[DFT (r2SCAN)] Ba1 Pd1 Zn3 [Pm-3m], 2 GPa: volume = 22.7 Å³/atom
[DFT (r2SCAN)] AgZn14Al [Amm2]: interband ε2 (3 eV) = 9.4, interband ε2 (5 eV) = 1.8